First-principles data

r2SCAN+rVV10 predicts that triclinic NiIn2Se4 [P1, no. 1] has a highest lattice vibrational frequency of 253 cm-1, a highest longitudinal-optic mode frequency at the Brillouin zone centre of 253 cm-1, a centroid of the phonon DOS of 142 cm-1, a Debye temperature from the mean lattice vibrational frequency of 272 K, a largest phonon band gap of 27 cm-1 and an E_ZPE of 26.4 meV/atom. r2SCAN+rVV10 gives a film of GaN (110) [F-43m] on MgSe2 (100) [Pa-3], lattice match 3 a W_sep of 1.46 J m-2, a closest atomic contact across the interface of 2.15 angstrom and a dipole-induced potential shift at the interface of -0.395 eV.